{"formula": "Ca2CoSi2O7", "sg": "P-421m, no. 113", "xc": "r²SCAN+U", "unit cell volume (24 atoms) [Å³]": 307.0}
{"formula": "BaAg2Sb2", "sg": "P4/nmm", "xc": "GGA-PBEsol", "unit cell volume [Å³]": 261.1, "number of atoms in the cell": 10}
{"formula": "antifluorite sodium selenide", "xc": "GGA-PBEsol", "unit cell volume [Å³]": 311.4, "number of atoms in the cell": 12}
{"formula": "Sc3Zr6C8", "sg": "R-3, no. 148", "xc": "r²SCAN", "unit cell volume (hexagonal axes) [Å³]": 713.5, "number of atoms in the cell": 51, "volume per atom [Å³]": 13.99}
{"formula": "HfZrTa2Ge2", "sg": "I4mm, no. 107", "xc": "r²SCAN", "unit cell volume (12 atoms) [Å³]": 221.1, "volume per atom [Å³]": 18.42}
{"formula": "WVS3Se", "sg": "P3m1, no. 156", "xc": "PBE+D3(BJ)", "unit cell volume (Z = 1) [Å³]": 105.8, "volume per atom [Å³]": 17.63}
{"formula": "hcp rhodium metal", "xc": "MEAM (force field)", "unit cell volume [Å³]": 27.46, "number of atoms in the cell": 2}
{"formula": "Hg3Cd3STe5", "sg": "Pmmm, no. 47", "xc": "MACE-MPA-0 (machine-learned potential)", "unit cell volume [Å³]": 338.1, "number of formula units Z": 1}
{"formula": "Hf3ZrN", "sg": "Pm-3m, no. 221", "xc": "vdW-DF-C09", "unit cell volume (5 atoms) [Å³]": 89.55, "volume per atom [Å³]": 17.91}
{"formula": "Hf4ZrN5", "sg": "R-3m", "xc": "MACE-MPA-0 (machine-learned potential)", "unit cell volume (hexagonal axes, 30 atoms) [Å³]": 353.3, "volume per atom [Å³]": 11.78}
{"formula": "La3NI3", "sg": "P-31m, no. 162", "xc": "r²SCAN+rVV10", "unit cell volume (Z = 2) [Å³]": 458.9}
{"formula": "ZrFeNi3Pd", "sg": "R3m", "xc": "r²SCAN", "unit cell volume (hexagonal axes) [Å³]": 244.5, "number of formula units Z": 3, "volume per atom [Å³]": 13.58}